Computed values

At the r²SCAN level, ordered LaGa$_{0.5}$Al$_{3.5}$ (P4mm) shows a gallium electric field gradient (V$_{zz}$) of 1.09 ×10²¹ V/m², a Ga quadrupolar asymmetry parameter η$_{Q}$ of 0.00, an unsigned quadrupole coupling constant (QCC) of Ga of 4.50 MHz and a highest NQR transition frequency for Ga of 2.25 MHz. According to r²SCAN, Zn$_{3}$CoLa$_{4}$ (P4/mmm) has a cobalt electric field gradient (V$_{zz}$) of -0.64 ×10²¹ V/m², a Co quadrupolar asymmetry parameter η$_{Q}$ of 0.00, an unsigned quadrupole coupling constant (QCC) of Co of 6.54 MHz and a highest NQR transition frequency for Co of 1.40 MHz. At the r²SCAN level, SnAlTi$_{4}$ (C2/m) shows an aluminum electric field gradient (V$_{zz}$) of 1.52 ×10²¹ V/m², an Al quadrupolar asymmetry parameter η$_{Q}$ of 0.08, an unsigned quadrupole coupling constant (QCC) of Al of 5.40 MHz, a highest NQR transition frequency for Al of 1.62 MHz, a tin electric field gradient (V$_{zz}$) of 13.4 ×10²¹ V/m² and a Sn quadrupolar asymmetry parameter η$_{Q}$ of 0.11. At the r²SCAN level, Ba2Mg12Al7 (P-3) shows a barium electric field gradient (V$_{zz}$) of -3.68 ×10²¹ V/m², a Ba quadrupolar asymmetry parameter η$_{Q}$ of 0.00, an unsigned quadrupole coupling constant (QCC) of Ba of 21.0 MHz and a highest NQR transition frequency for Ba of 10.5 MHz. According to r²SCAN, IrLaSr$_{2}$Ba (P4/mmm) has a strontium electric field gradient (V$_{zz}$) of -10.4 ×10²¹ V/m², an unsigned quadrupole coupling constant (QCC) of Sr of 76.9 MHz, a highest NQR transition frequency for Sr of 12.8 MHz and a lanthanum electric field gradient (V$_{zz}$) of -8.81 ×10²¹ V/m². At the r2SCAN+rVV10 level, IrTa$_{2}$Se$_{6}$ (C2/m) shows a tantalum electric field gradient (V$_{zz}$) of -19.8 ×10²¹ V/m², a Ta quadrupolar asymmetry parameter η$_{Q}$ of 0.53, an unsigned quadrupole coupling constant (QCC) of Ta of 1519 MHz and a highest NQR transition frequency for Ta of 316 MHz. According to r²SCAN, W$_{2}$Ta (Fmmm) has a tantalum electric field gradient (V$_{zz}$) of 8.70 ×10²¹ V/m², a Ta quadrupolar asymmetry parameter η$_{Q}$ of 0.14, an unsigned quadrupole coupling constant (QCC) of Ta of 667 MHz, a highest NQR transition frequency for Ta of 143 MHz, a tungsten electric field gradient (V$_{zz}$) of 2.45 ×10²¹ V/m² and a W quadrupolar asymmetry parameter η$_{Q}$ of 0.99. According to r2SCAN+rVV10, Cs3MnZr7Cl20 (R-3c) has a cesium electric field gradient (V$_{zz}$) of -2.24 ×10²¹ V/m², a Cs quadrupolar asymmetry parameter η$_{Q}$ of 0.73, an unsigned quadrupole coupling constant (QCC) of Cs of 0.186 MHz, a highest NQR transition frequency for Cs of 0.038 MHz, a manganese electric field gradient (V$_{zz}$) of 0.20 ×10²¹ V/m² and a Mn quadrupolar asymmetry parameter η$_{Q}$ of 0.00. According to r2SCAN+rVV10, ScLa$_{3}$Sr$_{3}$Te$_{8}$ (R$\bar{3}$m) has a strontium electric field gradient (V$_{zz}$) of -1.08 ×10²¹ V/m², a Sr quadrupolar asymmetry parameter η$_{Q}$ of 0.52, an unsigned quadrupole coupling constant (QCC) of Sr of 7.99 MHz, a highest NQR transition frequency for Sr of 1.30 MHz, a lanthanum electric field gradient (V$_{zz}$) of -1.76 ×10²¹ V/m² and a La quadrupolar asymmetry parameter η$_{Q}$ of 0.27. According to r²SCAN, SnTiF$_{6}$ (C2/c) has a titanium electric field gradient (V$_{zz}$) of -5.29 ×10²¹ V/m², a Ti quadrupolar asymmetry parameter η$_{Q}$ of 0.61, an unsigned quadrupole coupling constant (QCC) of Ti of 31.6 MHz, a highest NQR transition frequency for Ti of 6.51 MHz, a tin electric field gradient (V$_{zz}$) of -11.9 ×10²¹ V/m² and a Sn quadrupolar asymmetry parameter η$_{Q}$ of 0.10. At the r²SCAN level, Mg$_{5}$Li$_{3}$GeSb$_{3}$ (R3m) shows a germanium electric field gradient (V$_{zz}$) of -3.21 ×10²¹ V/m², a Ge quadrupolar asymmetry parameter η$_{Q}$ of 0.00, an unsigned quadrupole coupling constant (QCC) of Ge of 15.2 MHz and a highest NQR transition frequency for Ge of 2.53 MHz. At the r²SCAN level, CdAcSi (Imma) shows an actinium electric field gradient (V$_{zz}$) of 3.14 ×10²¹ V/m², an Ac quadrupolar asymmetry parameter η$_{Q}$ of 0.52, a cadmium electric field gradient (V$_{zz}$) of 10.0 ×10²¹ V/m², a Cd quadrupolar asymmetry parameter η$_{Q}$ of 0.41, a silicon electric field gradient (V$_{zz}$) of -2.60 ×10²¹ V/m² and a Si quadrupolar asymmetry parameter η$_{Q}$ of 0.47. According to r²SCAN, Ag2ZnO2 (P43212) has a silver electric field gradient (V$_{zz}$) of -15.9 ×10²¹ V/m², an Ag quadrupolar asymmetry parameter η$_{Q}$ of 0.25, a zinc electric field gradient (V$_{zz}$) of -3.76 ×10²¹ V/m², a Zn quadrupolar asymmetry parameter η$_{Q}$ of 0.31, an unsigned quadrupole coupling constant (QCC) of Zn of 11.1 MHz and a highest NQR transition frequency for Zn of 3.27 MHz. According to r²SCAN, Sn$_{2}$Sc$_{6}$B (Fm$\bar{3}$m) has a scandium electric field gradient (V$_{zz}$) of -7.13 ×10²¹ V/m², a Sc quadrupolar asymmetry parameter η$_{Q}$ of 0.00, an unsigned quadrupole coupling constant (QCC) of Sc of 37.9 MHz, a highest NQR transition frequency for Sc of 8.13 MHz, a tin electric field gradient (V$_{zz}$) of 0.00 ×10²¹ V/m² and a boron electric field gradient (V$_{zz}$) of 0.00 ×10²¹ V/m². According to r²SCAN, ReWScBa$_{4}$O$_{12}$ (R3m) has a rhenium electric field gradient (V$_{zz}$) of 6.42 ×10²¹ V/m², a Re quadrupolar asymmetry parameter η$_{Q}$ of 0.00, an unsigned quadrupole coupling constant (QCC) of Re of 301 MHz and a highest NQR transition frequency for Re of 90.4 MHz. According to r²SCAN, ZnBi$_{2}$F$_{11}$ (Ibam) has a bismuth electric field gradient (V$_{zz}$) of 22.7 ×10²¹ V/m², a Bi quadrupolar asymmetry parameter η$_{Q}$ of 0.29, an unsigned quadrupole coupling constant (QCC) of Bi of 231 MHz, a highest NQR transition frequency for Bi of 38.3 MHz, a zinc electric field gradient (V$_{zz}$) of 7.21 ×10²¹ V/m² and a Zn quadrupolar asymmetry parameter η$_{Q}$ of 0.38. At the r²SCAN level, Nb$_{3}$TaMg$_{2}$N$_{6}$ (C2/m) shows a magnesium electric field gradient (V$_{zz}$) of -0.62 ×10²¹ V/m², a Mg quadrupolar asymmetry parameter η$_{Q}$ of 0.00, an unsigned quadrupole coupling constant (QCC) of Mg of 3.00 MHz, a highest NQR transition frequency for Mg of 0.899 MHz, a tantalum electric field gradient (V$_{zz}$) of 13.8 ×10²¹ V/m² and a Ta quadrupolar asymmetry parameter η$_{Q}$ of 0.40. At the r²SCAN level, Zn$_{2}$AuPtMg$_{2}$Sc$_{2}$ (P$\bar{4}$m2) shows a scandium electric field gradient (V$_{zz}$) of -0.70 ×10²¹ V/m², a Sc quadrupolar asymmetry parameter η$_{Q}$ of 0.82, an unsigned quadrupole coupling constant (QCC) of Sc of 3.72 MHz, a highest NQR transition frequency for Sc of 0.739 MHz, a magnesium electric field gradient (V$_{zz}$) of -0.18 ×10²¹ V/m² and a Mg quadrupolar asymmetry parameter η$_{Q}$ of 0.86. According to r2SCAN+rVV10, ordered Ba$_{0.5}$Sr$_{0.5}$Sb (P$\bar{6}$2m) has a barium electric field gradient (V$_{zz}$) of -3.13 ×10²¹ V/m², a Ba quadrupolar asymmetry parameter η$_{Q}$ of 0.24, an unsigned quadrupole coupling constant (QCC) of Ba of 17.9 MHz, a highest NQR transition frequency for Ba of 9.02 MHz, a strontium electric field gradient (V$_{zz}$) of -1.59 ×10²¹ V/m² and a Sr quadrupolar asymmetry parameter η$_{Q}$ of 0.12. According to r²SCAN, AgZn2Al2 (R-3m) has an aluminum electric field gradient (V$_{zz}$) of -0.35 ×10²¹ V/m², an Al quadrupolar asymmetry parameter η$_{Q}$ of 0.00, an unsigned quadrupole coupling constant (QCC) of Al of 1.24 MHz and a highest NQR transition frequency for Al of 0.371 MHz. At the r²SCAN level, RhLaGe$_{2}$ (Cmcm) shows a lanthanum electric field gradient (V$_{zz}$) of 3.44 ×10²¹ V/m², a La quadrupolar asymmetry parameter η$_{Q}$ of 0.47, an unsigned quadrupole coupling constant (QCC) of La of 17.1 MHz, a highest NQR transition frequency for La of 3.58 MHz, a rhodium electric field gradient (V$_{zz}$) of -2.38 ×10²¹ V/m² and a Rh quadrupolar asymmetry parameter η$_{Q}$ of 0.49. At the r²SCAN level, Zn$_{4}$CuRhLa$_{2}$ (Amm2) shows a rhodium electric field gradient (V$_{zz}$) of 17.4 ×10²¹ V/m², a Rh quadrupolar asymmetry parameter η$_{Q}$ of 0.35, a copper electric field gradient (V$_{zz}$) of 7.80 ×10²¹ V/m², a Cu quadrupolar asymmetry parameter η$_{Q}$ of 0.12, an unsigned quadrupole coupling constant (QCC) of Cu of 41.5 MHz and a highest NQR transition frequency for Cu of 20.8 MHz. At the r2SCAN+rVV10 level, BiBa$_{5}$SbO$_{2}$ (P4/mmm) shows a bismuth electric field gradient (V$_{zz}$) of 8.04 ×10²¹ V/m², a Bi quadrupolar asymmetry parameter η$_{Q}$ of 0.00, an unsigned quadrupole coupling constant (QCC) of Bi of 82.1 MHz, a highest NQR transition frequency for Bi of 13.7 MHz, an antimony electric field gradient (V$_{zz}$) of 5.99 ×10²¹ V/m² and a Sb quadrupolar asymmetry parameter η$_{Q}$ of 0.00. At the r²SCAN level, In$_{3}$Ti$_{3}$Zr$_{2}$ (Immm) shows a zirconium electric field gradient (V$_{zz}$) of 1.27 ×10²¹ V/m², a Zr quadrupolar asymmetry parameter η$_{Q}$ of 0.36, an unsigned quadrupole coupling constant (QCC) of Zr of 5.40 MHz and a highest NQR transition frequency for Zr of 1.58 MHz. According to r²SCAN, KFeIO6 (P312) has an iodine electric field gradient (V$_{zz}$) of -5.10 ×10²¹ V/m², an I quadrupolar asymmetry parameter η$_{Q}$ of 0.93, an unsigned quadrupole coupling constant (QCC) of I of 84.8 MHz, a highest NQR transition frequency for I of 22.7 MHz, an oxygen electric field gradient (V$_{zz}$) of 12.8 ×10²¹ V/m² and an O quadrupolar asymmetry parameter η$_{Q}$ of 0.39. According to r²SCAN, Nb$_{2}$TaTi$_{4}$Hf$_{2}$ (P$\bar{1}$) has a hafnium electric field gradient (V$_{zz}$) of 16.9 ×10²¹ V/m², a Hf quadrupolar asymmetry parameter η$_{Q}$ of 0.14, an unsigned quadrupole coupling constant (QCC) of Hf of 1381 MHz, a highest NQR transition frequency for Hf of 295 MHz, a tantalum electric field gradient (V$_{zz}$) of 11.4 ×10²¹ V/m² and a Ta quadrupolar asymmetry parameter η$_{Q}$ of 0.98. At the r²SCAN level, Au$_{8}$CaSb$_{3}$ (P1) shows a calcium electric field gradient (V$_{zz}$) of -0.54 ×10²¹ V/m², a Ca quadrupolar asymmetry parameter η$_{Q}$ of 0.47, an unsigned quadrupole coupling constant (QCC) of Ca of 0.534 MHz and a highest NQR transition frequency for Ca of 0.112 MHz. According to r²SCAN, Ru$_{2}$NiYB (P4/mmm) has a ruthenium electric field gradient (V$_{zz}$) of -9.81 ×10²¹ V/m², a Ru quadrupolar asymmetry parameter η$_{Q}$ of 0.83, an unsigned quadrupole coupling constant (QCC) of Ru of 109 MHz, a highest NQR transition frequency for Ru of 29.7 MHz, a boron electric field gradient (V$_{zz}$) of 0.26 ×10²¹ V/m² and a B quadrupolar asymmetry parameter η$_{Q}$ of 0.00. According to r2SCAN+rVV10, Bi$_{5}$Ca$_{8}$At (I$\bar{4}$) has an astatine electric field gradient (V$_{zz}$) of 1.87 ×10²¹ V/m² and an At quadrupolar asymmetry parameter η$_{Q}$ of 0.00. At the r²SCAN level, InZn$_{2}$Sc (P4/mmm) shows a scandium electric field gradient (V$_{zz}$) of -0.43 ×10²¹ V/m², a Sc quadrupolar asymmetry parameter η$_{Q}$ of 0.00, an unsigned quadrupole coupling constant (QCC) of Sc of 2.27 MHz, a highest NQR transition frequency for Sc of 0.486 MHz, a zinc electric field gradient (V$_{zz}$) of 2.66 ×10²¹ V/m² and a Zn quadrupolar asymmetry parameter η$_{Q}$ of 0.05. At the r²SCAN level, In$_{3}$MnHf$_{4}$ (P4/mmm) shows a manganese electric field gradient (V$_{zz}$) of -3.53 ×10²¹ V/m², a Mn quadrupolar asymmetry parameter η$_{Q}$ of 0.00, an unsigned quadrupole coupling constant (QCC) of Mn of 28.2 MHz and a highest NQR transition frequency for Mn of 8.45 MHz. According to r²SCAN, Sc2ZrNi4Ge2Si2 (Immm) has a scandium electric field gradient (V$_{zz}$) of 0.99 ×10²¹ V/m², a Sc quadrupolar asymmetry parameter η$_{Q}$ of 0.70, an unsigned quadrupole coupling constant (QCC) of Sc of 5.28 MHz, a highest NQR transition frequency for Sc of 1.07 MHz, a zirconium electric field gradient (V$_{zz}$) of 1.17 ×10²¹ V/m² and a Zr quadrupolar asymmetry parameter η$_{Q}$ of 0.58.